Computed values

nickel orthotellurate (space group P21/c); r²SCAN+U; elastic constant (C44): 91.8 GPa; elastic constant (C55): 89.9 GPa; elastic constant (C66): 84.2 GPa; elastic constant (C15): 2.9 GPa; elastic constant (C25): 9.2 GPa; elastic constant (C35): -1.2 GPa
Bi2SbSe4 (space group C2/m); r²SCAN+rVV10; elastic constant (C11): 54.2 GPa; elastic constant (C12): 32.4 GPa; elastic constant (C13): 35.8 GPa; elastic constant (C22): 65.0 GPa; elastic constant (C23): 31.0 GPa; elastic constant (C33): 53.6 GPa
RuCrSrP2 (space group I-4m2); r²SCAN; elastic constant (C11): 180 GPa; elastic constant (C12): 51.0 GPa; elastic constant (C13): 54.0 GPa; elastic constant (C33): 90.9 GPa; elastic constant (C44): 35.8 GPa; elastic constant (C66): 76.3 GPa
PdAu3Sn6 (space group P3m1); r²SCAN; elastic constant (C11): 108 GPa; elastic constant (C12): 72.6 GPa; elastic constant (C13): 65.5 GPa; elastic constant (C33): 123 GPa; elastic constant (C44): 14.0 GPa; elastic constant (C14): -0.4 GPa
Zr5CN4 (space group I4/m); r²SCAN; elastic constant (C11): 502 GPa; elastic constant (C12): 146 GPa; elastic constant (C13): 117 GPa; elastic constant (C33): 538 GPa; elastic constant (C44): 144 GPa; elastic constant (C66): 165 GPa
CoNiCuF6 (space group C2/c); r²SCAN+U; elastic constant (C44): 43.1 GPa; elastic constant (C55): 35.2 GPa; elastic constant (C66): 38.2 GPa; elastic constant (C15): -2.3 GPa; elastic constant (C25): 9.2 GPa; elastic constant (C35): 6.7 GPa
Pu2P3N7 (space group P21212); r²SCAN; elastic constant (C11): 362 GPa; elastic constant (C12): 132 GPa; elastic constant (C13): 94.3 GPa; elastic constant (C22): 377 GPa; elastic constant (C23): 103 GPa; elastic constant (C33): 305 GPa
Hf2Ba5N6 (space group P-1); r²SCAN; elastic constant (C45): 4.7 GPa; elastic constant (C46): -6.8 GPa; elastic constant (C56): -1.9 GPa
C14H20N6NiS4 (space group P-1); r²SCAN+rVV10; elastic constant (C11): 18.9 GPa; elastic constant (C12): 6.4 GPa; elastic constant (C13): 3.9 GPa; elastic constant (C22): 25.0 GPa; elastic constant (C23): 12.6 GPa; elastic constant (C33): 35.3 GPa
Rh5Si3 (space group Pbam); r²SCAN; elastic constant (C44): 107 GPa; elastic constant (C55): 128 GPa; elastic constant (C66): 82.9 GPa
ScAgBaF6 (space group P-31c); r²SCAN; elastic constant (C11): 73.2 GPa; elastic constant (C12): 56.9 GPa; elastic constant (C13): 42.6 GPa; elastic constant (C33): 48.1 GPa; elastic constant (C44): 25.2 GPa; elastic constant (C15): 5.8 GPa
RuMnLaGe2 (space group I-4m2); r²SCAN; elastic constant (C11): 188 GPa; elastic constant (C12): 75.2 GPa; elastic constant (C13): 77.1 GPa; elastic constant (C33): 148 GPa; elastic constant (C44): 79.1 GPa; elastic constant (C66): 74.6 GPa
Cs2MgCl4 (space group Pnma); r²SCAN+rVV10; elastic constant (C44): 4.2 GPa; elastic constant (C55): 7.1 GPa; elastic constant (C66): 6.6 GPa
BaZn3 (space group R-3m); r²SCAN; elastic constant (C11): 104 GPa; elastic constant (C12): 27.8 GPa; elastic constant (C13): 12.6 GPa; elastic constant (C33): 81.8 GPa; elastic constant (C44): 5.1 GPa; elastic constant (C14): 2.9 GPa
MoCa3O6 (space group C2/m); r²SCAN; elastic constant (C11): 232 GPa; elastic constant (C12): 51.1 GPa; elastic constant (C13): 89.2 GPa; elastic constant (C22): 213 GPa; elastic constant (C23): 106 GPa; elastic constant (C33): 230 GPa
CaAg2ZnF8 (space group P-1); r²SCAN; elastic constant (C11): 72.3 GPa; elastic constant (C12): 61.4 GPa; elastic constant (C13): 59.0 GPa; elastic constant (C22): 77.8 GPa; elastic constant (C23): 58.4 GPa; elastic constant (C33): 114 GPa
LaCs3I6 (space group P42/m); r²SCAN+rVV10; elastic constant (C11): 23.6 GPa; elastic constant (C12): 8.5 GPa; elastic constant (C13): 7.7 GPa; elastic constant (C33): 20.8 GPa; elastic constant (C44): 5.8 GPa; elastic constant (C66): 6.7 GPa
ZnNiSi (space group P4/nmm); r²SCAN; elastic constant (C11): 197 GPa; elastic constant (C12): 57.6 GPa; elastic constant (C13): 107 GPa; elastic constant (C33): 264 GPa; elastic constant (C44): 37.6 GPa; elastic constant (C66): 43.3 GPa
beta-silicon tetrabromide; r²SCAN+rVV10; elastic constant (C11): 14.8 GPa; elastic constant (C12): 5.3 GPa; elastic constant (C13): 3.6 GPa; elastic constant (C22): 15.0 GPa; elastic constant (C23): 5.1 GPa; elastic constant (C33): 14.6 GPa
BaBS3 (space group P1); r²SCAN+rVV10; elastic constant (C44): 18.7 GPa; elastic constant (C55): 13.4 GPa; elastic constant (C66): 6.6 GPa; elastic constant (C14): 6.1 GPa; elastic constant (C15): 1.4 GPa; elastic constant (C16): -1.5 GPa
baddeleyite-type NbON (space group P21/c); r²SCAN; elastic constant (C46): -3.4 GPa
BiTa3P6O24 (space group R3); r²SCAN; elastic constant (C11): 108 GPa; elastic constant (C12): 30.0 GPa; elastic constant (C13): 43.6 GPa; elastic constant (C33): 75.0 GPa; elastic constant (C44): 48.8 GPa; elastic constant (C14): -16.2 GPa
ZnMg5Ca6 (space group Cmmm); r²SCAN; elastic constant (C44): 28.8 GPa; elastic constant (C55): 28.5 GPa; elastic constant (C66): 6.5 GPa
Ga3Y2Si2 (space group C2/m); r²SCAN; elastic constant (C44): 74.0 GPa; elastic constant (C55): 55.0 GPa; elastic constant (C66): 58.0 GPa; elastic constant (C15): 5.3 GPa; elastic constant (C25): -3.2 GPa; elastic constant (C35): 7.9 GPa